| Compound | Space group | Case | Theory | Remark | Surface energy [J/m2] |
|---|---|---|---|---|---|
| AlMoP₃O₁₂(101̄4) | R3̄, No. 148 | - | DFT-r2SCAN | - | 1.01 |
| Pt₂BaSi₂(001) | C2/c, No. 15 | Si termination above Pt | DFT-r2SCAN | - | 1.21 |
| TmTlSe₂(101̄7) | R3̄m, No. 166 | a half-occupied layer of Tl termination above Se | r²SCAN+rVV10 | - | 0.51 |
| Ni₅Co₄(100) | I4/mmm, No. 139 | 7.4 Å thick layer | SOGGA | doubtful: it includes the strain energy of another functional's geometry | 2.93 |
| In₅IrYb(100) | P4/mmm, No. 123 | a half-occupied layer of In termination above YbIrIn₂ | DFT-r2SCAN | - | 1.01 |
| Ta₂Hf₃Si₃B(213̄0) | P6₃/mcm, No. 193 | - | DFT-r2SCAN | - | 2.41 |
| Ba2Bi2O5 | P21/c | (100) surface, ending in half a plane of O over Bi | DFT-r2SCAN | - | 0.31 |
| PbMgEu(001) | Pnma, No. 62 | Eu termination above Pb | DFT-r2SCAN | - | 0.73 |